Calculated properties

Task: estimate the DFT-r2SCAN result for L12-ordered Cu₃Ag (300 K).
Answer: median heat-carrier MFP 6.7 nm, median group speed of heat-conducting phonon modes 2.4 km s⁻¹ and median phonon scattering time for heat-carrying modes 2.6 ps

Q: What does r2SCAN+rVV10 shifted to the HSE06 gap give for Tl₂HgSnSe₄ [I-42m]?
A: The long-wavelength refractive index is 3.08, the ε∞ is 9.51, the RI at 589 nm is 3.81, the optical anisotropy Δn in the long-wavelength limit is 0.168, the birefringence value (Δn) at λ = 589 nm is 0.062 and the E_onset (direct absorption, α = 1/μm) is 1.74 eV.

Task: estimate the r2SCAN+rVV10 result for Ta₂O₃(SeO₄)₂ [R-3m].
Answer: energy above the hull (EAH) 37 meV/atom, atomisation energy per atom 5.33 eV/atom, theoretical density 5.43 g cm⁻³ and formation enthalpy with spin-orbit coupling -1.760 eV/atom

Task: estimate the r2SCAN+U result for Sr3Co2RhO9 [C2].
Answer: energy above the hull (EAH) 20 meV/atom and theoretical density 5.81 g cm⁻³

Task: estimate the r2SCAN+rVV10 result for Nowotny–Juza LiZnN (110) on a rhombohedral B (01-12) substrate.
Answer: separation work 2.88 J m-2, minimum distance across the interface d_min 1.47 Å and interface dipole barrier -2.13 eV

Task: estimate the DFT-r2SCAN result for SrIn₂Sn₂ [I4/mmm].
Answer: volume-specific absorption cross-section σ_abs/V of a small sphere in H₂O (400–700 nm) 11 μm²/μm³ and volume-specific absorption cross-section σ_abs/V of a small sphere in H₂O (700–1350 nm) 4.9 μm²/μm³

Q: What does r2SCAN+U give for Mn₅CrO₈ [C2/m]?
A: The bulk modulus K is 160 GPa.

Task: estimate the GW (G₀W₀@r2SCAN) result for BiRhTeO6 [P-31c].
Answer: QP weight at the VBM 0.74 and quasi-particle pole strength at the conduction band bottom 0.79

Q: What does DFT-r2SCAN give for Sc₃NbPd₁₂ [Im-3m]?
A: The net spin moment is 0.00 μB/atom.

Q: What does DFT-r2SCAN give for MnRh2Pt [I-4m2]?
A: The electric field gradient Vzz at Mn is 0.27 ×10²¹ V/m², the Mn-site field-gradient asymmetry parameter is 0.00, the Mn quadrupolar coupling magnitude is 2.17 MHz and the highest nuclear quadrupole resonance frequency of manganese is 0.651 MHz.

Task: estimate the MVS result for MoNi₅Al₄ [P4/mmm] ((001) plane strained biaxially by +0.5%).
Answer: calculated band gap Eg 0.00 eV

Q: What does DFT-HSE06 give for La₂GeNbN₅ [Cmc2₁]?
A: The calculated band gap Eg is 1.43 eV.

Task: estimate the DFT-r2SCAN result for tetragonal HfO₂.
Answer: calculated aV (lowest direct gap) -0.29 eV and K 194 GPa
In experiments on HfO2 (PbCl2 type, Pnma), the bulk modulus is 340 GPa.

Task: estimate the r2SCAN+rVV10 result for non-crystalline Al₀.₇₉Hf₀.₂₁O₀.₇₀₅N₀.₆ (remark: a learned potential made the glass).
Answer: ⟨Z*⟩ of Al 2.72 e, ⟨Z*⟩ of Hf 4.40 e, ⟨Z*⟩ of N -2.56 e and ⟨Z*⟩ of O -2.20 e

Task: estimate the r2SCAN+U result for SrMo₃O₆(PO₄)₂ [P2₁/m].
Answer: rms atomic displacement of strontium per Cartesian direction at 0 K 0.044 Å, rms atomic displacement of molybdenum per Cartesian direction at 0 K 0.034 Å, rms atomic displacement of phosphorus per Cartesian direction at 0 K 0.039 Å and rms atomic displacement of oxygen per Cartesian direction at 0 K 0.062 Å

Q: What does SG4 give for HfTiNbN₃ [I4mm]?
A: The enthalpy of formation is -1.64 eV/atom.

Task: estimate the DFT-r2SCAN result for CaS3O10 [P21/c].
Answer: electric field gradient Vzz at Ca 1.24 ×10²¹ V/m², Ca-site field-gradient asymmetry parameter 0.45, Ca quadrupolar coupling magnitude 1.22 MHz and highest nuclear quadrupole resonance frequency of calcium 0.256 MHz

Q: What does N12 give for AuGa₅Te₈ [C2]?
A: The calculated highest occupied to lowest unoccupied eigenvalue gap is 0.000 eV.

Task: estimate the DFT-r2SCAN result for Ca₂PtAlO₆ [P2₁/c].
Answer: √⟨u_a²⟩ of Ca at 298 K 0.078 Å, root-mean-square displacement of calcium atoms along b at 298 K 0.077 Å, rms vibrational amplitude of calcium in the c direction at 298 K 0.078 Å, √⟨u_a²⟩ of Pt at 298 K 0.048 Å, root-mean-square displacement of platinum atoms along b at 298 K 0.048 Å and rms vibrational amplitude of platinum in the c direction at 298 K 0.047 Å

Task: estimate the DFT-HSE06 result for Sc₃Ni₂Cu [P-3m1].
Answer: average volume per atom 16.2 Å3/atom

Q: What does r2SCAN+rVV10 give for C₉H₁₆O₅Si₂ [C2/c]?
A: The bulk-to-shear modulus ratio is 1.66, the speed of sound (longitudinal) is 3.74 km s⁻¹, the transverse sound velocity is 2.16 km s⁻¹, the Debye-averaged speed of sound is 2.40 km s⁻¹, the Debye characteristic temperature is 350 K and the minimum lattice contribution to the thermal conductivity is 1.1 W/mK.

Task: estimate the DD-r2SCANH with spin-orbit coupling result for Bi2TiO5 [Cmc21].
Answer: calculated band gap Eg 4.25 eV

Q: What does DFT-r2SCAN give for Ba2MgIn3Ge4 [P-4m2]?
A: The Ba 5p PDOS per atom integrated over occupied states is 6.0, the DOS-weighted average of E − EF over occupied Ba 5p states is -14.45 eV, the In 5s PDOS per atom integrated over occupied states is 1.2, the DOS-weighted average of E − EF over occupied In 5s states is -6.26 eV, the In 5p PDOS per atom integrated over occupied states is 2.1 and the DOS-weighted average of E − EF over occupied In 5p states is -4.19 eV.

Q: What does DFT-PBEsol give for Fr2Li2ZnCuPo4 [C222]?
A: The density of states within about 0.4 eV of the Fermi energy is 0.410 states/eV per atom, the ω_max(Γ) of the simulation cell is 322.9 cm⁻¹ and the E_mix (ref. FrLiZnPo₂ and FrLiCuPo₂, both I-4m2) is 9.913 meV/atom.

Q: What does DFT-r2SCAN give for MnFe₂Pt₅ [Cmmm]?
A: The density of states at the Fermi level with spin-orbit coupling is 0.53 per eV per atom and the atomisation energy per atom including spin-orbit effects is 5.17 eV/atom.

Task: estimate the DFT-r2SCAN result for La2AuS4 [P21/c].
Answer: energy above the hull (EAH) 40 meV/atom, atomisation energy per atom 5.10 eV/atom, theoretical density 6.16 g cm⁻³ and formation enthalpy with spin-orbit coupling -1.802 eV/atom

Task: estimate the DFT-r2SCAN result for YRh2B2C [I4/mmm].
Answer: optical reflectivity R at 450 nm 51 %, optical reflectivity R at 550 nm 50 %, optical reflectivity R at 633 nm 50 % and optical reflectivity R at 650 nm 50 %

Task: estimate the r2SCAN+U result for double perovskite Ca₂NiWO₆.
Answer: average spin moment per Ni atom including induced moments 2 μB

Q: What does DFT-r2SCAN give for SrRhGa₃ [I4mm]?
A: The volume-specific absorption cross-section σ_abs/V of a small sphere in H₂O (400–700 nm) is 27 μm²/μm³ and the volume-specific absorption cross-section σ_abs/V of a small sphere in H₂O (700–1350 nm) is 3.3 μm²/μm³.

Task: estimate the DFT-HSE06 result for spinel MgIn₂O₄ [Fd-3m].
Answer: calculated Eg (direct) 3.54 eV and calculated electronic band gap Eg with SOC included 3.54 eV

Task: estimate the DFT-HSE06 result for Na₂MoO₃(SeO₃) [P2₁3].
Answer: calculated band gap Eg 5.09 eV

Task: estimate the DFT-r2SCAN result for Ti₈Zn₂C₃N₃ [P-3m1].
Answer: bulk modulus K 185 GPa